Simulation summary

With r2SCAN+U, we obtain for cubic spinel calcium ferrite a nearest-neighbour bond length d(Fe–O) of 2.06 Å and a nearest-neighbour bond length d(Ca–O) of 2.18 Å. Calculations on Fr2KCrF6 (Fm-3m, No. 225) with r2SCAN+U yield a nearest-neighbour bond length d(Cr–F) of 1.93 Å, a nearest-neighbour bond length d(K–F) of 2.62 Å and a nearest-neighbour bond length d(Fr–F) of 3.24 Å. Calculations on NiCu (P-6m2, No. 187) with DFT-r2SCAN yield a minimum Cu–Cu interatomic distance of 2.47 Å and a minimum Ni–Ni interatomic distance of 2.47 Å. Calculations on Fr3AlH6 (Fm-3m, No. 225) with DFT-r2SCAN yield a nearest-neighbour bond length d(Al–H) of 1.78 Å and a nearest-neighbour bond length d(Fr–H) of 2.91 Å. With DFT-r2SCAN, we obtain for Cu3O2(SO4) (P21, No. 4) a nearest-neighbour bond length d(S–O) of 1.46 Å and a nearest-neighbour bond length d(Cu–O) of 1.87 Å. With DFT-r2SCAN, we obtain for Na2Ba4Tc2O11 (Amm2, No. 38) a nearest-neighbour bond length d(Tc–O) of 1.75 Å, a nearest-neighbour bond length d(Na–O) of 2.21 Å and a nearest-neighbour bond length d(Ba–O) of 2.69 Å. Calculations on SrTi(PO4)2 (C2/m, No. 12) with DFT-r2SCAN yield a nearest-neighbour bond length d(P–O) of 1.51 Å, a nearest-neighbour bond length d(Ti–O) of 1.88 Å and a nearest-neighbour bond length d(Sr–O) of 2.61 Å. With DFT-r2SCAN, we obtain for Sc3PtCu2 (P-3m1, No. 164) a nearest-neighbour bond length d(Sc–Cu) of 2.75 Å and a nearest-neighbour bond length d(Sc–Pt) of 2.80 Å. With DFT-r2SCAN, we obtain for V6MoMn5 (Immm, No. 71) a nearest-neighbour bond length d(V–Mn) of 2.55 Å and a nearest-neighbour bond length d(V–Mo) of 2.60 Å. Calculations on Hf2WZn (P4/mmm) with DFT-r2SCAN yield a nearest-neighbour bond length d(Hf–W) of 2.85 Å and a nearest-neighbour bond length d(Hf–Zn) of 2.91 Å. With DFT-r2SCAN, we obtain for ZrIr7 (Fm-3m, No. 225) a minimum Ir–Ir interatomic distance of 2.76 Å and a nearest-neighbour bond length d(Zr–Ir) of 2.76 Å. Calculations on ordered BaGe0.5Si0.5 (Amm2, No. 38) with DFT-r2SCAN yield a nearest-neighbour bond length d(Ge–Si) of 2.57 Å, a nearest-neighbour bond length d(Ba–Ge) of 3.43 Å and a nearest-neighbour bond length d(Ba–Si) of 3.43 Å. With r2SCAN+U, we obtain for CaMnSiO4 (Cmcm, No. 63) a nearest-neighbour bond length d(Si–O) of 1.62 Å, a nearest-neighbour bond length d(Mn–O) of 2.04 Å and a nearest-neighbour bond length d(Ca–O) of 2.33 Å. Calculations on Ce3Ni2Si8 (Cmmm, No. 65) with DFT-r2SCAN yield a nearest-neighbour bond length d(Ni–Si) of 2.29 Å, a minimum Si–Si interatomic distance of 2.37 Å and a nearest-neighbour bond length d(Ce–Si) of 3.12 Å. With r2SCAN+rVV10, we obtain for TlAg3VSe4 (P-43m, No. 215) a nearest-neighbour bond length d(V–Se) of 2.39 Å, a nearest-neighbour bond length d(Ag–Se) of 2.64 Å and a nearest-neighbour bond length d(Tl–Se) of 3.07 Å. Calculations on KTlBaF6 (P-31c) with DFT-r2SCAN yield a nearest-neighbour bond length d(Tl–F) of 2.18 Å, a nearest-neighbour bond length d(Ba–F) of 2.61 Å and a nearest-neighbour bond length d(K–F) of 2.62 Å. With DFT-r2SCAN, we obtain for Cs3BaMg2F9 (P-3m1, No. 164) a nearest-neighbour bond length d(Mg–F) of 1.99 Å, a nearest-neighbour bond length d(Ba–F) of 2.54 Å and a nearest-neighbour bond length d(Cs–F) of 3.06 Å. With r2SCAN+rVV10, we obtain for defect chalcopyrite mercury gallium telluride (I-4, No. 82) a nearest-neighbour bond length d(Ga–Te) of 2.63 Å and a nearest-neighbour bond length d(Hg–Te) of 2.83 Å. Calculations on CoNbTe5 (Cmcm, No. 63) with r2SCAN+rVV10 yield a nearest-neighbour bond length d(Co–Te) of 2.51 Å and a nearest-neighbour bond length d(Nb–Te) of 2.79 Å. With r2SCAN+U, we obtain for MnO(SeO4) (C2/c) a nearest-neighbour bond length d(Se–O) of 1.65 Å and a nearest-neighbour bond length d(Mn–O) of 1.79 Å. With DFT-r2SCAN, we obtain for NbVWRu (F-43m, No. 216) a nearest-neighbour bond length d(Nb–Ru) of 2.70 Å, a nearest-neighbour bond length d(Nb–W) of 2.70 Å and a nearest-neighbour bond length d(V–W) of 2.70 Å. With DFT-r2SCAN, we obtain for Hf2Zr3Si4 (P21/c, No. 14) a minimum Si–Si interatomic distance of 2.44 Å, a nearest-neighbour bond length d(Zr–Si) of 2.63 Å and a nearest-neighbour bond length d(Hf–Si) of 2.76 Å. With r2SCAN+rVV10, we obtain for LiBa2AlS4 (P21/m, No. 11) a nearest-neighbour bond length d(Al–S) of 2.24 Å, a nearest-neighbour bond length d(Li–S) of 2.37 Å and a nearest-neighbour bond length d(Ba–S) of 3.15 Å. Calculations on GdCoSi2 (Cmcm, No. 63) with DFT-r2SCAN yield a nearest-neighbour bond length d(Co–Si) of 2.22 Å and a nearest-neighbour bond length d(Gd–Si) of 3.03 Å. Calculations on ZnVO3 (P-1, No. 2) with r2SCAN+U yield a nearest-neighbour bond length d(V–O) of 1.76 Å. Calculations on Cu3FeS4 (P-43m) with DFT-r2SCAN yield a nearest-neighbour bond length d(Fe–S) of 2.23 Å and a nearest-neighbour bond length d(Cu–S) of 2.28 Å. With r2SCAN+rVV10, we obtain for CsPbDyI6 (P312, No. 149) a nearest-neighbour bond length d(Dy–I) of 3.03 Å, a nearest-neighbour bond length d(Pb–I) of 3.21 Å and a nearest-neighbour bond length d(Cs–I) of 3.75 Å. With DFT-r2SCAN, we obtain for Ce7Rh3 (P63mc, No. 186) a nearest-neighbour bond length d(Ce–Rh) of 2.81 Å. With DFT-r2SCAN, we obtain for SrTiNiP2 (I-4m2, No. 119) a nearest-neighbour bond length d(Ni–P) of 2.37 Å, a nearest-neighbour bond length d(Ti–P) of 2.37 Å and a nearest-neighbour bond length d(Sr–P) of 3.26 Å. With r2SCAN+rVV10, we obtain for C14H10CdN6S2 (P-1) a nearest-neighbour bond length d(C–H) of 1.08 Å, a nearest-neighbour bond length d(C–N) of 1.17 Å, a minimum C–C interatomic distance of 1.38 Å, a nearest-neighbour bond length d(C–S) of 1.64 Å and a nearest-neighbour bond length d(Cd–N) of 2.30 Å. Calculations on C20H16CoN6O10 (P-1) with r2SCAN+rVV10 yield a nearest-neighbour bond length d(O–H) of 0.98 Å, a nearest-neighbour bond length d(N–H) of 1.03 Å, a nearest-neighbour bond length d(C–H) of 1.08 Å, a nearest-neighbour bond length d(C–O) of 1.24 Å, a nearest-neighbour bond length d(C–N) of 1.33 Å and a minimum C–C interatomic distance of 1.38 Å. Calculations on PuI2Br (Immm, No. 71) with r2SCAN+rVV10 yield a nearest-neighbour bond length d(Pu–Br) of 2.87 Å and a nearest-neighbour bond length d(Pu–I) of 3.09 Å.